When tetragonal Rb3Ta(O2)4 (I-42m, No. 121) (at 300 K) is calculated with r²SCAN, the a-axis lattice thermal conductivity is 0.80 W/(m K), the phonon thermal conductivity along b is 0.80 W/(m K) and the κ_L,c is 0.70 W/(m K).